First-principles data

- GdPtF$_7$ [P2$_1$/c, no. 14]: r2SCAN meta-GGA mean Bader basin volume (Gd) 13.8 Å³, mean Bader basin volume (Pt) 12.1 Å³, mean Bader basin volume (F) 14.2 Å³
- V$_2$CrRh$_9$ [P4/mmm, no. 123]: r2SCAN meta-GGA nearest neighbours (V–Rh) 2.64 Å, nearest neighbours (Rh–Rh) 2.66 Å, nearest neighbours (Cr–Rh) 2.67 Å